Calculations on Zn2Mg2SiN4 [Pbca, orthorhombic] with DFT (r2SCAN) yield a conventional cell volume of 846.0 Å³ and a number of atoms in the cell of 72.

With DFT (LDA), we obtain for Pb7Bi3O2 [I4/mmm] a conventional cell volume (Z = 2) of 641.3 Å³ and a volume per atom of 26.72 Å³.

Calculations on Zn2Au2LaMg [C2/m, monoclinic] with DFT (r2SCAN) yield a conventional cell volume of 245.8 Å³, a number of formula units Z of 2 and a volume per atom of 20.48 Å³.

With DFT (r2SCAN), we obtain for open-framework elemental silicon (Si24) a conventional cell volume (24 atoms) of 519.7 Å³.

Calculations on AlB4N3As2 [Cm, monoclinic] with r2SCAN+D3(BJ) yield a conventional cell volume of 266.6 Å³ and a number of atoms in the cell of 20.

Calculations on Cs2AgTaSe4 [C2] with DFT (r2SCAN) yield a conventional cell volume of 577.4 Å³ and a number of formula units Z of 2.

Calculations on LaInSe2 [Pm] with optB88-vdW yield a conventional cell volume of 109.3 Å³ and a number of formula units Z of 1.

With PBE+U, we obtain for NiRu2Sr3O9 [Cmcm, orthorhombic] a conventional cell volume of 763.8 Å³ and a number of atoms in the cell of 60.

Calculations on W3Hf5O19 [P-1, triclinic] with DFT (r2SCAN) yield a conventional cell volume of 649.6 Å³, a number of formula units Z of 2 and a volume per atom of 12.03 Å³.

Calculations on orthorhombic TiYO3 with DFT (PBE) yield a conventional cell volume of 233.6 Å³, a number of atoms in the cell of 20 and a volume per atom of 11.68 Å³.

With PET-OMat-S (machine-learned potential), we obtain for Ni3Co2Gd [Cmmm, orthorhombic] (remark: not the ground state) a conventional cell volume (12 atoms) of 165.2 Å³.

Calculations on BaO (baria) [P4/nmm, tetragonal] with DFT (LDA) yield a conventional cell volume (4 atoms) of 76.70 Å³.

Calculations on orthorhombic barium carbonate [Pnma, orthorhombic] with PET-OMATPES (a learned potential that was trained on r2SCAN), at its own relaxed structure and not DFT's yield a conventional cell volume of 304.6 Å³ and a number of formula units Z of 4.

Calculations on V3ZrTi4Ge4 [I-42m, tetragonal] with DFT (r2SCAN) yield a conventional cell volume of 380.2 Å³, a number of formula units Z of 2 and a volume per atom of 15.84 Å³.

With PBE+D3, we obtain for Ba3N [P63/mcm, hexagonal] a conventional cell volume (Z = 2) of 358.0 Å³ and a volume per atom of 44.75 Å³.

Calculations on Bi2Sc2Ca2S [I4/mmm, tetragonal] with r2SCAN+rVV10 yield a conventional cell volume of 381.4 Å³ and a number of formula units Z of 2.

With DFT (r2SCAN), we obtain for Y2Ir3Pd2B4 [Fmmm] a conventional cell volume of 612.5 Å³ and a number of atoms in the cell of 44.

Calculations on Ni3Pt3CoMn [P4mm, tetragonal] with DFT (PBEsol) yield a conventional cell volume (8 atoms) of 100.7 Å³ and a volume per atom of 12.58 Å³.

With r2SCAN+D3(BJ), we obtain for Al2NP [R3m, rhombohedral] a conventional cell volume (hexagonal axes) of 177.6 Å³, a number of atoms in the cell of 12 and a volume per atom of 14.80 Å³.

Calculations on Au3Zn [Pm-3m] with DFT (r2SCAN) yield a conventional cell volume of 66.64 Å³, a number of formula units Z of 1 and a volume per atom of 16.66 Å³.

With hybrid DFT (HSE06), we obtain for Hg2Si2O5 [P1, triclinic] a conventional cell volume of 169.8 Å³ and a number of atoms in the cell of 9.

Calculations on Ga4AsSb3 [P-43m] with DFT (r2SCAN) yield a conventional cell volume (8 atoms) of 218.1 Å³.

Calculations on chalcopyrite CdSiSb2 with HSEsol yield a conventional cell volume of 469.1 Å³ and a number of formula units Z of 4.

With DFT (PBE), we obtain for RhSc2 [I4/mmm, tetragonal] a conventional cell volume (Z = 2) of 121.0 Å³.